Simulation summary

- LaPaO4 (I4_1/amd, tetragonal): hybrid DFT (HSE06) computed minimum vertical gap between the valence and conduction bands 4.65 eV, theoretical density 8.68 g/cm³
- CsCmSe2 (R-3m, rhombohedral): hybrid DFT (HSE06) computed minimum vertical gap between the valence and conduction bands 2.67 eV, computed energy gap including spin-orbit interaction 2.45 eV
- C28H32N2O4S4 (P-1): hybrid DFT (HSE06) computed minimum vertical gap between the valence and conduction bands 4.53 eV, computed energy gap including spin-orbit interaction 4.52 eV
- Rb3LaBr6 (P21/c): hybrid DFT (HSE06) computed minimum vertical gap between the valence and conduction bands 5.88 eV, computed energy gap including spin-orbit interaction 5.73 eV, computed direct band gap with SOC 5.73 eV